DFT results

## (H₃O)NaH₃IO₆ (space group R3)
r2SCAN+rVV10 results
formation energy: -0.94 eV atom⁻¹

## WPo₃O₉ (space group R3̄)
r²SCAN results
formation energy: -1.42 eV atom⁻¹

## U4Pt2C3 (space group P4/mmm)
GGA-PBE results
formation energy: -0.30 eV atom⁻¹

## BaCo₅Sb₃ (space group Cmcm)
r²SCAN results
formation energy: -0.10 eV atom⁻¹

## VFeP (space group Pnma)
r²SCAN results
formation energy: -0.71 eV atom⁻¹

## Zr₂TiSb (space group I4̄)
r²SCAN results
formation energy: -0.50 eV atom⁻¹

## AgBiP2Se6 (space group P312)
HSE results
formation energy: -0.25 eV atom⁻¹

## Ti₂CuAl (space group P4/mmm)
r²SCAN results
formation energy: -0.25 eV atom⁻¹

## WTaSi (space group Ima2)
GGA-PBEsol results
formation energy: -0.39 eV atom⁻¹

## K2LiCrF6 (space group P4/mmm)
r2SCAN+U results
formation energy: -3.12 eV atom⁻¹

## NaLi₃Te₂ (space group Pn3̄m)
PET-OMAD-S (machine-learned potential) results
formation energy: -0.95 eV atom⁻¹

## AgCuVF₈ (space group P1̄)
r2SCAN+U results
formation energy: -2.23 eV atom⁻¹